Computed values

Crystal  Symmetry  Case  Functional  Remark  Result
SrHfSi2O7  P21/c  -  r²SCAN  -  elastic modulus c11 214 GPa; elastic modulus c12 67.6 GPa; elastic modulus c13 73.4 GPa; elastic modulus c22 145 GPa; elastic modulus c23 90.0 GPa; elastic modulus c33 190 GPa
BSiGeAs  P-4  -  WC  -  electronic DOS in a window of about ±0.4 eV centered on the Fermi energy 0.055 states/eV per atom
ZrSnO4  C2/c  -  r²SCAN  -  distance to the convex hull 67 meV per atom; cohesive energy per atom 6.12 eV per atom; mass density 6.61 g cm⁻³; formation energy per atom including spin-orbit coupling -2.735 eV per atom
BaLaAuSe3  P21/m  -  HSE06  -  calculated smallest direct band-gap energy Eg,dir 1.44 eV; calculated band gap with SOC 1.37 eV; calculated minimum direct band gap with spin-orbit coupling 1.40 eV
SmFeSb3  Pbcm  -  r²SCAN  -  total magnetic moment without the 4f contribution 0.00 μB per formula unit
V6IrAl  Pm-3  -  r²SCAN  -  avg. Bader vol. (V) 11.9 Å^3; avg. Bader vol. (Ir) 22.7 Å^3; avg. Bader vol. (Al) 14.0 Å^3
Ba2Sr4N3H3  C2/m  -  PET-MAD-S 1.6 (machine-learned potential)  -  atomic volume 20.8 A^3/atom
CuV(PO4)2  P21/m  -  HSE06  -  calculated energy band gap 2.74 eV
Mn5Si3-type Zr5Si3(0001) surface  -  a half layer of Zr termination above Zr3Si3  r²SCAN  -  surface relaxation Δz of the outer Zr atoms (relative to the slab center, outward positive) -0.06 Å
Ba8In6O17  C2/m  -  r²SCAN  -  2p orbital population per O atom (occupied states) 5.2; occupied O 2p band center relative to the valence band maximum -1.53 eV
C14 Laves phase SmRu2(10-10) surface  -  Sm2Ru termination above 2 Ru  r²SCAN  4f moments left out  sphere-integrated magnetic moment of the topmost ruthenium atoms 0.74 Bohr magnetons
Ba2MoO3F4  Cc  -  r²SCAN  signs depend on the cell's orientation  piezoelectric coefficient e31 0.25 C/m²; piezoelectric coefficient e32 -0.03 C/m²; piezoelectric coefficient e33 0.93 C/m²; piezoelectric coefficient e35 -0.64 C/m²
cubic Laves phase EuIr2  -  -  r²SCAN  -  EFG tensor eigenvalue Vzz for Eu 0.00 ×10²¹ V/m²
Sr2GaMoO6  P21/c  -  r²SCAN+U  -  width of the fully spin-polarized energy window below the VBM 1.58 eV; fully spin-polarised energy range at the bottom of the conduction band 0.60 eV
C13H18BrNO  P21  -  r²SCAN+rVV10  -  atomic volume 9.0 A^3/atom
Tl2WCl6  I4/mmm  -  HSE06  -  ε∞ 3.96; optical refractive index 1.99; Δn 0.046; sub-bandgap reflectance 0.110; αe 27.9 Å³ per formula unit
Ca2Pd3O8  C2/m  at 300 K  r²SCAN  -  wavenumber below which vibrational modes carry 50% of the heat current 72 cm-1; wavenumber below which vibrational modes carry 90% of the heat current 183 cm-1
β-BiFeO3  Pnma  -  r²SCAN+U and HSE06  -  total integrated IR intensity 6544 km/mol; highest polar LO phonon frequency 595 cm-1
InGa2As3  C222  on the lattice of InGa2P3  HSE06  -  calculated smallest direct gap 1.587 eV
Sr2H4SeS3  Cm  -1% uniaxial strain along [001]  r²SCAN+D3(BJ)  -  atomic volume 22.3 A^3/atom
Ba3YRu2O9  P63/mmc  -  r²SCAN  -  G-modulus 55.9 GPa; Young's modulus (Y) 147 GPa; Poisson's ratio ν 0.31; mass density 6.43 g cm⁻³; bulk modulus under hydrostatic loading 130 GPa; elastic anisotropy index Aᵁ 0.23
Ru8BeSn15  Imm2  -  HSE12s  -  electronic DOS in a window of about ±0.4 eV centered on the Fermi energy 0.455 states/eV per atom
Sc3CoGa5  P-62m  dilute solid solution of manganese  r²SCAN  it replaces Co; with a chemical potential of -0.62 eV for the replaced atom  solution energy E_sol (elemental solute reference) -0.08 eV
Fe4RhGa2(11-23) surface  R-3m  -  r²SCAN  -  work function φ 4.44 eV